* KBrO₃ [R3m, no. 160]: r2SCAN meta-GGA unit-cell volume (hexagonal axes, 15 atoms) 253.7 Å³
* delafossite CuFeO₂: r²SCAN+U unit-cell volume (hexagonal axes, Z = 3) 137.0 Å³
* GaAl₂Sb₃ [P3m1, no. 156]: RPBE unit-cell volume (6 atoms) 187.4 Å³
* chalcopyrite AgAlSe₂ [I4̄2d, no. 122]: DFT (PBEsol) unit-cell volume (16 atoms) 385.2 Å³, volume per atom 24.08 Å³
* Nb3MoS2Se6 [P3m1]: GFN1-xTB (tight binding) (remark: doubtful: it relaxed to a cell whose proportions differ from the given one's by over 8%) unit-cell volume (12 atoms) 212.1 Å³
* MoTcBr₇ [P2/c, no. 13]: r²SCAN+rVV10 unit-cell volume (Z = 4) 1030 Å³
* L12 Ni₃Ge: rSCAN unit-cell volume 43.98 Å³, number of atoms in the cell 4
* Sr2Ni2Si5Ge [Amm2]: r2SCAN meta-GGA unit-cell volume 346.8 Å³, number of atoms in the cell 20
* Ge₃As₂P [C2/m, no. 12]: r²SCAN+rVV10 unit-cell volume (Z = 4) 548.4 Å³
* Sc₂YN₃ [C2/m, no. 12]: SevenNet-0 (machine-learned potential) unit-cell volume (24 atoms) 303.9 Å³
* rock-salt GeSe [Fm3̄m, no. 225]: rSCAN unit-cell volume 176.8 Å³, number of formula units Z 4
* fcc Au: SCAN unit-cell volume (4 atoms) 69.67 Å³
* Mg4Au4Al3Ga [P-43m]: r2SCAN meta-GGA unit-cell volume 237.4 Å³, number of formula units Z 1
* Cs₂MgTe₂ [P4₂/mcm, no. 132]: r²SCAN+rVV10 unit-cell volume (10 atoms) 437.7 Å³
* Hg₄S₃Te [I4̄2m, no. 121]: Stillinger-Weber (force field) unit-cell volume 865.3 Å³, number of formula units Z 4
* Ba2Mn2NiZn4Ge3As2 [I4/mmm]: r2SCAN meta-GGA unit-cell volume (Z = 2) 570.9 Å³
* FeCo [Pmma, no. 51]: MEAM (force field) unit-cell volume 46.25 Å³, number of formula units Z 2
* Nb₃CoAl₃Ga₂ [P6̄2m, no. 189]: r2SCAN meta-GGA unit-cell volume (Z = 1) 138.2 Å³, volume per atom 15.36 Å³
* TlBa₂Cr₂F₁₁ [I4/mmm, no. 139]: r²SCAN+U unit-cell volume 534.4 Å³, number of atoms in the cell 32, volume per atom 16.70 Å³
* HgCd₃Se₄ [C2/m, no. 12]: r2SCAN meta-GGA unit-cell volume 442.7 Å³, number of formula units Z 2
* 211 MAX phase Zr₂AlC: SCAN unit-cell volume (8 atoms) 138.6 Å³
* Cu3Au-type PdCu₃: DFT (PBEsol) unit-cell volume (4 atoms) 48.93 Å³
* ScTaP2 [P-3m1]: PET-MAD-S 1.6 (machine-learned potential) unit-cell volume 140.0 Å³, number of formula units Z 2
* Ti₂Ag [I4/mmm, no. 139]: DFT (PBE) unit-cell volume 103.9 Å³, number of formula units Z 2, volume per atom 17.32 Å³
* Mg2AlSi2 [Immm]: DFT (PBEsol) unit-cell volume 179.0 Å³, number of atoms in the cell 10
* Pt₂Ag [I4/mmm, no. 139]: EAM (force field) unit-cell volume (6 atoms) 92.09 Å³
* V₆CN [P1̄, no. 2]: r2SCAN meta-GGA unit-cell volume 91.28 Å³, number of atoms in the cell 8, volume per atom 11.41 Å³
* HfAsP [P4/nmm, no. 129]: DFT (PBEsol) unit-cell volume 101.7 Å³, number of atoms in the cell 6
* C4H6N6S3 [C2/c]: HSE06+D3 unit-cell volume (Z = 4) 923.4 Å³
* KFeHf₂O₆ [Amm2, no. 38]: DFT (PBEsol) (remark: not the ground state) unit-cell volume (Z = 2) 271.3 Å³
* Li₂AgCl₃ [Immm, no. 71]: DFT (PBEsol) unit-cell volume (12 atoms) 221.1 Å³
* L12-ordered CoPd₃: DFT (PBEsol) unit-cell volume 54.80 Å³, number of formula units Z 1, volume per atom 13.70 Å³